DFT results

r2SCAN predicts that EuSnSbO6 (P312) (600 K) has a cubic-to-harmonic force ratio in percent at classical thermal displacements of 20, a percentage contribution of four-phonon processes to the scattering of heat-carrying phonons of 7 and a coherence contribution to lattice thermal conductivity in percent of 7.
r2SCAN gives TbCd3 (P63/mmc) a shear modulus of 20.8 GPa, a Young's modulus of elasticity of 56.2 GPa, a Poisson's ratio of 0.35, a calculated density of 8.89 g/cm3, a bulk modulus B of 64.1 GPa and an A^U of 1.6.
r2SCAN+rVV10 with HSE06 band edges predicts that an O interstitial in Te2SO7 (Pmn21) (optimal growth conditions for forming the defect) (remark: further charges may be stable) has a defect formation energy E^f for a mid-gap Fermi level of 1.60 eV.
r2SCAN predicts that ZrTi2AuO (P4/mmm) has a net spin moment of 0.0 Bohr magnetons per atom.
SevenNet-l3i5 (machine-learned potential) predicts that tetrataenite (NiFe) has a lowest optical phonon frequency at Γ (imaginary shown as negative) of 186.6 cm⁻¹.
r2SCAN with hybrid band edges gives the a-B0.8Al0.2O1.5/GaN interface (remark: a learned potential made the glass; this method failed a lab check: barrier for electrons) a conduction band offset (CBO, B0.8Al0.2O1.5 relative to GaN) of 4.45 eV.
r2SCAN gives CuAlMo2O8(1-10) (P-1) a surface energy of 0.4 J/m2.
HSEsol gives AlInGa4P2As4 (C222) a calculated bandgap energy of 1.8 eV.
r2SCAN with HSE06 band edges gives TiPt3 on top of Ge(111) (remark: this method failed its lab check) an n-type Schottky barrier of 0.75 eV and a p-type Schottky barrier of -0.10 eV.
r2SCAN+U predicts that SrCu3Mn4O12 (Im-3) (300 K) has a cubic-to-harmonic force ratio in percent at classical thermal displacements of 15, a percentage contribution of four-phonon processes to the scattering of heat-carrying phonons of 3 and a coherence contribution to lattice thermal conductivity in percent of 3.
r2SCAN predicts that Hf2RhAu3 (P4mm) (+0.5% uniaxial strain parallel to [110]) has a lowest optical phonon frequency at Γ (imaginary shown as negative) of 66.79 cm⁻¹.
r2SCAN gives a neutral Nb monovacancy in Nb4AlB (P4/mcc) (24-atom supercell, elemental reference states) a formation energy E_f of 4.1 eV.
r2SCAN predicts that SrMoO4 (P21/c) has a vibrational free energy F_vib at T = 50 K of 65 meV/atom, a vibrational free energy F_vib at T = 100 K of 62 meV/atom, a vibrational free energy F_vib at T = 200 K of 48 meV/atom, a vibrational free energy F_vib at T = 298 K of 26 meV/atom, a vibrational free energy F_vib at T = 600 K of -76 meV/atom and a vibrational free energy F_vib at T = 1000 K of -267 meV/atom.
r2SCAN predicts that BaCaGa (P4/nmm) has a N(E) within ~0.2 eV of EF of 1.695 states/eV per atom.
r2SCAN+U+rVV10 gives BaDyFe4O7 (P1) a B0 of 115 GPa.
r2SCAN gives Sr6CdSn(BO3)6 (R-3) a conduction-band effective mass of 0.60 mₑ.
HSEsol+SOC predicts that Ca4TaSbN6 (C2) has a hole effective mass (harmonic mean over directions) of 0.532 mₑ, a Hill shear modulus of 51.04 GPa, an isotropic Young's modulus in the Voigt–Reuss–Hill (VRH) scheme of 134.5 GPa, a Γ-point frequency of the computational cell's topmost phonon branch of 795.3 cm⁻¹, a Ca2TaN3–Ca2SbN3 mixing energy (C2/c endmembers as reference) of 33.48 meV/atom and a Poisson's ratio (Voigt–Reuss–Hill average) of 0.317.
AFQMC on cohesion (with the RPA's size correction) gives Mg2SiO4 (P-3m1) a cohesive energy from auxiliary-field quantum Monte Carlo of 5.77 eV atom⁻¹ and a ratio of the correlation contribution to the total cohesive energy of 30 %.
r2SCAN gives CaSc5S6 (C2/m) a wavelength of the reflectance dip of 440 nm and a reflectivity at the dip of 3 %.
GAM gives Ta5WCr4 (P4/mmm) an E_f of 0.0 eV atom⁻¹.
r2SCAN with spin–orbit coupling gives MgFe2CoC (P4/mmm) an orbital magnetic moment of iron with spins along [1 1 0.32] of 0.071 μ_B, an orbital magnetic moment of cobalt with spins along [1 1 0.32] of 0.065 μ_B, an orbital magnetic moment of iron with spins along [−0.16 −0.16 1] of 0.047 μ_B and an orbital magnetic moment of cobalt with spins along [−0.16 −0.16 1] of 0.088 μ_B.
HSE06 gives ZnTiF6 (R-3) (remark: doubtful: it includes the strain energy of another functional's geometry) an E_f of -3.2 eV atom⁻¹.
r2SCAN predicts that Ni8GeSi7(010) (P-1) (top layer Ni, then Si and Ge and, on the other side, top layer Si, then Ni, Ni, Si, Ni, Si and Ge) has an average surface energy of 1.83 J/m2 and a mean tensile surface stress τ (in-plane average) of 2.3 N/m.
r2SCAN gives Rb3K5H8 (R-3m) a mass-specific isochoric heat capacity at 298 K of 0.662 kJ/(kg K).